r²SCAN gives thortveitite-type magnesium pyroarsenate an averaged effective mass of the heavier carrier type (electron or hole) of 2.27 m₀ and a ratio of the larger to the smaller of the average electron and hole effective masses of 5.28.

r²SCAN+rVV10 predicts that CdP2 (cadmium diphosphide) (space group #98) has an averaged effective mass of the heavier carrier type (electron or hole) of 0.56 m₀.

r²SCAN gives Sr2Sb2O2Se3 (space group #12) an averaged effective mass of the heavier carrier type (electron or hole) of 0.37 m₀.